First-principles data

## amorphous As35Sb31Se21Te13
r2SCAN+rVV10 results
remark: a learned potential made the glass; this method failed its lab check; its conductivities tend to be low
κAF at 600 K: 0.155 W/mK

## amorphous Zr90Ti10 oxide
r2SCAN+rVV10 results
remark: a learned potential made the glass; this method failed its lab check; its conductivities tend to be low
κAF at 100 K: 0.505 W/mK
κAF at 150 K: 0.731 W/mK
κAF at 200 K: 0.891 W/mK
κAF at 250 K: 1.00 W/mK
κAF at 400 K: 1.18 W/mK
κAF at 500 K: 1.23 W/mK

## non-crystalline SiON (37.7 at.% Si, 36.1 at.% O and 26.2 at.% N)
r2SCAN+rVV10 results
remark: a learned potential made the glass; the cells have voids; this method failed its lab check; its conductivities tend to be low
κAF at 600 K: 1.29 W/mK

## non-crystalline Si-Ti-O (cation ratio Si:Ti = 93:7)
r2SCAN+rVV10 results
remark: a learned potential made the glass; the cells have voids; this method failed its lab check; its conductivities tend to be low
κAF at 100 K: 0.467 W/mK
κAF at 150 K: 0.644 W/mK
κAF at 200 K: 0.767 W/mK
κAF at 250 K: 0.855 W/mK
κAF at 400 K: 1.01 W/mK
κAF at 500 K: 1.07 W/mK

## non-crystalline Se-Ge-Sb (33 at.% Ge and 20 at.% Sb, balance Se)
r2SCAN+rVV10 results
remark: a learned potential made the glass; this method failed its lab check; its conductivities tend to be low
κAF at 100 K: 0.161 W/mK
κAF at 150 K: 0.171 W/mK
κAF at 200 K: 0.175 W/mK
κAF at 250 K: 0.177 W/mK
κAF at 400 K: 0.179 W/mK
κAF at 500 K: 0.180 W/mK

## amorphous Si71H24B5 at 1.995 g/cm³
r2SCAN+rVV10 results
remark: a learned potential made the glass; the alloy has partly unmixed; this method failed its lab check; its conductivities tend to be low
κAF at 100 K: 0.344 W/mK
κAF at 150 K: 0.441 W/mK
κAF at 200 K: 0.497 W/mK
κAF at 250 K: 0.530 W/mK
κAF at 400 K: 0.575 W/mK
κAF at 500 K: 0.587 W/mK

## amorphous Zr60Hf25Al15 oxide
r2SCAN+rVV10 results
remark: a learned potential made the glass; this method failed its lab check; its conductivities tend to be low
κAF at 100 K: 0.444 W/mK
κAF at 150 K: 0.636 W/mK
κAF at 200 K: 0.780 W/mK
κAF at 250 K: 0.883 W/mK
κAF at 400 K: 1.05 W/mK
κAF at 500 K: 1.10 W/mK

## non-crystalline titanium aluminum tellurium oxide (Te/(Ti+Al+Te) = 0.3, Al/(Ti+Al+Te) = 0.2)
r2SCAN+rVV10 results
remark: a learned potential made the glass; this method failed its lab check; its conductivities tend to be low
κAF at 600 K: 1.01 W/mK

## non-crystalline Se-Sb (48 at.% Sb, balance Se)
r2SCAN+rVV10 results
remark: a learned potential made the glass; this method failed its lab check; its conductivities tend to be low
κAF at 100 K: 0.154 W/mK
κAF at 150 K: 0.163 W/mK
κAF at 200 K: 0.167 W/mK
κAF at 250 K: 0.169 W/mK
κAF at 400 K: 0.172 W/mK
κAF at 500 K: 0.172 W/mK

## non-crystalline yttrium silicon oxide (Y0.83Si0.17O1.585)
r2SCAN+rVV10 results
remark: a learned potential made the glass; this method failed its lab check; its conductivities tend to be low
κAF at 600 K: 0.962 W/mK

## non-crystalline ITO (In:Sn = 59:41)
r2SCAN+rVV10 results
remark: a learned potential made the glass; this method failed its lab check; its conductivities tend to be low
κAF at 600 K: 0.903 W/mK

## Al<sub>0.3</sub>Mg<sub>0.28</sub>Si<sub>0.27</sub>Zr<sub>0.15</sub>O<sub>0.628</sub>N<sub>0.628</sub> glass
r2SCAN+rVV10 results
remark: a learned potential made the glass; this method failed its lab check; its conductivities tend to be low
κAF at 600 K: 1.37 W/mK

## amorphous Mg44Al34B14Si8 oxide
r2SCAN+rVV10 results
remark: a learned potential made the glass; this method failed its lab check; its conductivities tend to be low
κAF at 600 K: 1.48 W/mK

## non-crystalline tantalum zirconium oxide (Zr/(Ta+Zr) = 0.28)
r2SCAN+rVV10 results
remark: a learned potential made the glass; this method failed its lab check; its conductivities tend to be low
κAF at 600 K: 0.891 W/mK

## non-crystalline silicon lanthanum titanium oxide (La/(Si+La+Ti) = 0.4, Ti/(Si+La+Ti) = 0.06)
r2SCAN+rVV10 results
remark: a learned potential made the glass; this method failed its lab check; its conductivities tend to be low
κAF at 600 K: 0.748 W/mK

## amorphous In68Zn32 oxide
r2SCAN+rVV10 results
remark: a learned potential made the glass; this method failed its lab check; its conductivities tend to be low
κAF at 600 K: 0.908 W/mK